compound	space group	method	magnetic moment [μB per formula unit]
Nb2PtAl3	P63/mmc	r²SCAN	0.00
K₂Sc₂US₆	C2/m	r2SCAN+rVV10	0.00
NaBeAs	P-6m2, #187	r2SCAN+rVV10	0.00
ZnAl<sub>2</sub>Si<sub>2</sub>	P3, #143	r²SCAN	0.00